Computed values

## Sr3W2O9 (C2/c), Sr 3d5/2 XPS peak
DFT-HSE06 results
binding energy EB (E_VBM = 0): 129.58 eV

## forsterite (magnesium orthosilicate) (Pnma), Mg 2p3/2 XPS peak
DFT-HSE06 results
binding energy EB (E_VBM = 0): 46.99 eV

## ordered inverse spinel zinc orthotitanate, O 1s XPS peak
DFT-HSE06 results
binding energy EB (E_VBM = 0): 526.75 eV

## BaSeS2 (P-421m), S 2p XPS peak, reference: 2H-TaS2, in space group 194
DFT-r2SCAN results
binding energy EB (E_VBM = 0): 161.08 eV
core-level shift: 0.27 eV
core-level binding energy shift due to initial-state effects: -0.22 eV
screening contribution to ΔEB: 0.49 eV

## tetragonal strontium stannate, Sn 3d XPS peak, reference: white tin, in space group 141
DFT-r2SCAN results
binding energy EB (E_VBM = 0): 484.23 eV
core-level shift: -0.67 eV
core-level binding energy shift due to initial-state effects: -2.46 eV
screening contribution to ΔEB: 1.79 eV

## c-boron phosphide, P 2p3/2 XPS peak
DFT-HSE06 results
binding energy EB (E_VBM = 0): 129.15 eV

## V2O5 (vanadium pentoxide) (C2/m), V 2p XPS peak, reference: vanadium, in space group 229
DFT-r2SCAN results
binding energy EB (E_VBM = 0): 514.69 eV
core-level shift: 2.59 eV
core-level binding energy shift due to initial-state effects: 0.87 eV
screening contribution to ΔEB: 1.72 eV

## Ag2CdSiS4 (Pmn21), Cd 3d5/2 core level
DFT-HSE06 results
binding energy EB (E_VBM = 0): 402.20 eV

## 1T-platinum disulfide, S 2p3/2 XPS peak
DFT-HSE06 results
binding energy EB (E_VBM = 0): 161.32 eV

## KHoBeF6 (P21/m), K 2p XPS peak, reference: potassium, in space group 229
DFT-r2SCAN results
binding energy EB (E_VBM = 0): 289.65 eV
core-level shift: -4.95 eV
core-level binding energy shift due to initial-state effects: -7.15 eV
screening contribution to ΔEB: 2.19 eV

## α-calcium pentafluoroaluminate, Ca 2p XPS peak, reference: calcium, in space group 225
DFT-r2SCAN results
binding energy EB (E_VBM = 0): 343.83 eV
core-level shift: -2.37 eV
core-level binding energy shift due to initial-state effects: -6.57 eV
screening contribution to ΔEB: 4.20 eV

## PdSe2 (palladium diselenide) (C2/c), Se 3d5/2 XPS peak
DFT-HSE06 results
binding energy EB (E_VBM = 0): 53.21 eV

## 2H-WTe2 (P63/mmc), W 4f7/2 core level
DFT-HSE06 results
binding energy EB (E_VBM = 0): 31.31 eV

## Ca2CuO3 (dicalcium cuprate) (Immm), Ca 2p3/2 XPS peak
DFT-HSE06 results
binding energy EB (E_VBM = 0): 343.32 eV

## Ga7AlSb8 (F-43m), Sb 3d5/2 XPS peak
DFT-HSE06 results
binding energy EB (E_VBM = 0): 524.96 eV

## 2H-BaNiO3 (P63/mmc), O 1s core level, reference: IrO2, in space group 136
DFT-r2SCAN results
binding energy EB (E_VBM = 0): 528.09 eV
core-level shift: -1.91 eV
core-level binding energy shift due to initial-state effects: -2.52 eV
screening contribution to ΔEB: 0.61 eV